{"compound": "La2CuGaO6", "space_group": "P21/c", "method": "DFT (r2SCAN)", "ρ_calc [g cm⁻³]": 7.16, "formation energy with respect to competing phases [meV per atom]": 36, "cohesive energy (E_coh) [eV atom⁻¹]": 5.74}
{"compound": "2H-CdI2", "space_group": "P-3m1", "method": "r2SCAN+rVV10", "ρ_calc [g cm⁻³]": 5.65, "formation energy with respect to competing phases [meV per atom]": -80, "cohesive energy (E_coh) [eV atom⁻¹]": 2.12, "measured": "density 5.67 g/cm³ (α (C6)), cohesive energy 126 kcal/mol (CdI2 type)"}
{"compound": "Th3C2S2", "space_group": "R-3m", "method": "r2SCAN+rVV10", "ρ_calc [g cm⁻³]": 7.98, "formation energy with respect to competing phases [meV per atom]": 394, "cohesive energy (E_coh) [eV atom⁻¹]": 6.86}
{"compound": "SrLi", "space_group": "Pm-3m", "method": "DFT-PBEsol", "ρ_calc [g cm⁻³]": 2.144, "average nearest-neighbor distance [Å]": 3.623, "a-axis length [Å]": 4.184, "mean distance d_avg of the 8 nearest atoms from the Li site [Å]": 3.623}